Simulation summary

- TlI (Cmcm), (001) surface, ending in TlI over TlI: r2SCAN+rVV10 directionally averaged tensile surface stress 0.3 N/m
- Ti4Ba3O9(001) surface (C2), Ti-terminated, with 3 O beneath: r2SCAN+U directionally averaged tensile surface stress -2.9 N/m
- Sb4Te3 (R-3m), (10-17) surface, ending in SbTe over Sb2Te: r2SCAN+rVV10 directionally averaged tensile surface stress 0.0 N/m
- Ru2Gd5(110) surface (C2/c), Gd-terminated, with Ru beneath: r2SCAN directionally averaged tensile surface stress 0.7 N/m